Sn₄Rh₂La₃ (space group C2/m) | DFT-r2SCAN | real part of the dielectric constant at a wavelength of 633 nm: 3.2 | imaginary part of the dielectric constant at a wavelength of 633 nm: 16
MgAs₂ (space group I4₁22), S atom occupying an As lattice site, in the growth that favours it most | r2SCAN with HSE06 band edges | defect formation energy ΔH_D,q (q = +1, E_F = E_V): 1.12 eV | defect formation energy ΔH_D,q (q = 0, E_F = E_V): 2.29 eV | defect formation energy ΔH_D,q (q = -1, E_F = E_V): 3.56 eV
O3-type potassium chromite, at 600 K | r2SCAN+U | lattice thermal conductivity κ_L in the a direction: 12 W/m-K | κ_L along b: 12 W/m-K | lattice thermal conductivity along the c axis: 6.1 W/m-K
OsPuB₄ (space group Cmmm) | DFT-r2SCAN | C11: 540 GPa | C12: 95.5 GPa | C13: 122 GPa | C22: 525 GPa | C23: 128 GPa | C33: 447 GPa
Rh₅NiFe₄ (space group P4/mmm) | DFT-r2SCAN | CIE 1976 lightness: 81 | colour parameter a*: 1 | CIELAB b*: -2 | chroma in the CIE L*a*b* colour space: 3
Fr2NaCaF6 (space group Fm-3m) | DFT-r2SCAN | formation enthalpy: -2.97 eV/atom
AlLa₅Mg₄ (space group P4/mmm), (110) slab, 8.2 Å film | DFT-PBEsol | work function Φ: 3.30 eV
NiMoNb₆ (space group I4/mmm) | DFT-r2SCAN | plasma energy ħω_p: 4.60 eV | Fermi velocity v_F (rms): 4.52 ×10⁵ m/s | ρ_0 × λ: 11.6 ×10⁻¹⁶ Ω m² | lowest plasma frequency ω_p: 3.80 eV | maximum Drude plasma frequency: 4.96 eV | ρ × λ (best axis): 10.2 ×10⁻¹⁶ Ω m²